Calculations on a H2O5Sr3V2(0 0 1) slab [#71] (top layer O, then Sr) with r²SCAN yield an outer atoms move out from slab middle (O) of -0.01 Å. Measurements on RbCl (NaCl type, Fm-3m) find a band gap of 8.2 eV. Calculations on rubidium chloride [#194] with r²SCAN yield a calculated smallest direct gap of 5.196 eV. Calculations on Rb2Pt(H2O2)(CN)4 [#15] with r²SCAN yield a gap slope with pressure of -662 meV/GPa, a calculated gap slope with log volume of 8.18 eV, a calculated least direct gap slope with log volume of 8.18 eV and a hydrostatic bulk modulus of 12.4 GPa. With r2SCAN+U, we obtain for Bi3MoO7 [#5] (remark: has imaginary modes) a most imaginary phonon frequency of -78 cm-1, a highest phonon frequency of 797 cm-1 and a highest longitudinal phonon frequency at gamma of 796 cm-1.